Crystal, Symmetry, Theory, Remark, Result
DyPt4In, "F-43m, #216", DFT (r2SCAN), 4f levels left out, distance to the convex hull 65 meV atom⁻¹; Fermi-level density of states 0.58 per eV per atom; γ_band 8.16 mJ/(mol K²); volumetric mass density 16.14 g/cc; DFT+SOC formation energy -0.857 eV per atom
Y2Pd3AlSi4, "P-4m2, #115", DFT (r2SCAN), -, distance to the convex hull 44 meV atom⁻¹; cohesive energy Ec 5.14 eV per atom; Fermi-level density of states 0.26 per eV per atom; γ_band 6.2 mJ/(mol K²); volumetric mass density 6.17 g/cc